{"formula": "SrCa6", "sg": "R-3", "xc": "HSE06 hybrid DFT", "conventional cell volume (hexagonal axes) [Å³]": 968.3, "number of atoms in the cell": 21, "volume per atom [Å³]": 46.11}
{"formula": "CaRh2B", "sg": "P6222", "xc": "r2SCAN meta-GGA", "conventional cell volume [Å³]": 185.0, "number of atoms in the cell": 12}
{"formula": "Ta2NbW2Mo", "sg": "I4mm", "xc": "GGA-PBEsol", "conventional cell volume (Z = 4) [Å³]": 393.4}
{"formula": "BaAu5", "sg": "F-43m", "xc": "HSE06 hybrid DFT", "conventional cell volume [Å³]": 518.8, "number of formula units Z": 4, "volume per atom [Å³]": 21.62}
{"formula": "rubidium copper fluoride (Rb3Cu2F7)", "sg": "I4/mmm", "xc": "r2SCAN meta-GGA", "conventional cell volume [Å³]": 367.9, "number of formula units Z": 2}
{"formula": "NiPd6Au2", "sg": "Fmmm", "xc": "r2SCAN meta-GGA", "conventional cell volume (36 atoms) [Å³]": 545.4}
{"formula": "scandium indium aluminum nitride (Sc2InAl2N5)", "sg": "C2/m", "xc": "SevenNet-l3i5 (machine-learned potential)", "conventional cell volume [Å³]": 212.2, "number of formula units Z": 2}
{"formula": "vanadium silicide (VSi2)", "sg": "F222", "xc": "r2SCAN meta-GGA", "conventional cell volume (48 atoms) [Å³]": 600.0}
{"formula": "Mn2Fe2PS3", "sg": "Amm2", "xc": "r2SCAN meta-GGA", "conventional cell volume (Z = 2) [Å³]": 255.8}
{"formula": "lead cadmium selenide (PbCdSe2)", "sg": "P4mm", "xc": "DFT-LDA", "conventional cell volume (Z = 1) [Å³]": 103.4, "volume per atom [Å³]": 25.86}
{"formula": "NiPt3Si8", "sg": "Pm-3m", "xc": "r2SCAN+rVV10", "conventional cell volume (Z = 1) [Å³]": 182.0}
{"formula": "NbWRhAl", "sg": "P4mm", "xc": "PET-MAD-S 1.6 (machine-learned potential)", "conventional cell volume (4 atoms) [Å³]": 62.39, "volume per atom [Å³]": 15.60}
{"formula": "K2Nb2O5S", "sg": "P4mm", "xc": "r2SCAN+rVV10", "conventional cell volume [Å³]": 158.0, "number of atoms in the cell": 10}
{"formula": "sodium manganese oxide (NaMnO4)", "sg": "I41/a", "xc": "r2SCAN meta-GGA", "conventional cell volume (24 atoms) [Å³]": 309.4}
{"formula": "CaMgF4", "sg": "C2/c", "xc": "HSE06 hybrid DFT", "conventional cell volume (Z = 4) [Å³]": 298.4}
{"formula": "Cd2SeTe", "sg": "R3m", "xc": "r2SCAN+D3(BJ)", "conventional cell volume (hexagonal axes) [Å³]": 375.3, "number of formula units Z": 3}